Simulation summary

With r²SCAN, we obtain for the C₄₉-TiSi₂/CdS(000-1) interface a specific interface energy γ_i of -0.365 J/m².
Calculations on the TaB₂/AlN(10-10) interface with r²SCAN yield a specific interface energy γ_i of 2.22 J/m².
With r²SCAN, we obtain for the VP/6H-SiC(000-1) interface a specific interface energy γ_i of 1.29 J/m².
Calculations on Y5Sn3 on GaN(0001) with r²SCAN yield a specific interface energy γ_i of 0.12 J/m².
With r²SCAN, we obtain for the Mo₃Si/Si(001) interface, with Bi segregation a specific interface energy γ_i of 1.57 J/m².
Calculations on the TiSi₂/CdSe(0001) interface with r²SCAN yield a specific interface energy γ_i of 0.719 J/m².
Calculations on the CoSi₂/InGaP₂(110) interface with r²SCAN yield a specific interface energy γ_i of 1.43 J/m².
Calculations on the AuGa/InAlAs₂(110) interface with r²SCAN yield a specific interface energy γ_i of 0.59 J/m².
Calculations on the ZrMo₂/ZnO(000-1) interface with r²SCAN yield a specific interface energy γ_i of -4.39 J/m².
With r²SCAN, we obtain for the TiN/ZnO(000-1) interface a specific interface energy γ_i of -1.01 J/m².
Calculations on V3Rh on CdSe(10-10) with r²SCAN yield a specific interface energy γ_i of 1.03 J/m².
Calculations on the NbIr₃/SiGe(001) interface with r²SCAN yield a specific interface energy γ_i of 0.26 J/m².
With r²SCAN, we obtain for the ZrSi₂/GaN(0001) interface a specific interface energy γ_i of 1.07 J/m².
With r²SCAN, we obtain for the Ta₂AlC/SiGe(001) interface a specific interface energy γ_i of 0.78 J/m².
Calculations on the CaGe₂/F-terminated diamond(110) interface with r²SCAN yield a specific interface energy γ_i of -7.44 J/m².
With r²SCAN, we obtain for the BaSi/Si(001) interface, with Sc segregation a specific interface energy γ_i of 0.23 J/m².
With r²SCAN, we obtain for ZrOs2 on 6H-SiC(000-1) a specific interface energy γ_i of 1.05 J/m².
Calculations on the YTe/4H-SiC(0001) interface with r²SCAN yield a specific interface energy γ_i of 1.48 J/m².
Calculations on the C₄₉-TiSi₂/Si(111) interface, with In segregation with r²SCAN yield a specific interface energy γ_i of 1.42 J/m².
With r²SCAN, we obtain for the RhSi/AlGaN₂(000-1) interface a specific interface energy γ_i of 1.85 J/m².
Calculations on the NbTe₂/Si(001) interface with r²SCAN yield a specific interface energy γ_i of 0.96 J/m².
With r²SCAN, we obtain for the Bi/InGaP₂(001) interface a specific interface energy γ_i of 0.56 J/m².
Calculations on the Hf₂Si/Si(111) interface, with Sr segregation with r²SCAN yield a specific interface energy γ_i of 0.84 J/m².
Calculations on the Pd₂B/InGaAs₂(001) interface with r²SCAN yield a specific interface energy γ_i of 0.47 J/m².